Calculated properties

| Compound | Space group | Case | Functional | Result | experiment |
|---|---|---|---|---|---|
| C₈H₄N₂ | P2₁/c | at p = 0.5 GPa | HSE06+BSE | binding energy of the lowest direct exciton 1.216 eV; energy of the lowest bright exciton 3.024 eV; refractive index at 589 nm with excitons 1.974 | - |
| AlYO3 | R-3 | - | HSE06+BSE | binding energy of the lowest direct exciton 0.835 eV; energy of the lowest bright exciton 5.657 eV; refractive index at 589 nm with excitons 2.066 | AlYO3 (Pnma): refractive index = 1.938 (at 589 nm) |
| CsAuZrF6 | C2 | - | HSE06+BSE | binding energy of the lowest direct exciton 3.199 eV | - |
| Sc₂PbTiO₆ | R3 | biaxially strained by +1.2% in the (0001) plane | HSE06+BSE | binding energy of the lowest direct exciton 0.620 eV; energy of the lowest bright exciton 3.326 eV; refractive index at 589 nm with excitons 2.467 | - |
| C₆H₁₆O₁₄ | P1̄ | at p = 0.5 GPa | G0W0+BSE | binding energy of the lowest direct exciton 1.210 eV; refractive index at 589 nm with excitons 1.609 | - |
| C₄H₈N₂O₄ | C2/m | strained +3.6% in shear between [100] and [010] | HSE06+BSE | binding energy of the lowest direct exciton 2.840 eV; energy of the lowest bright exciton 3.513 eV | - |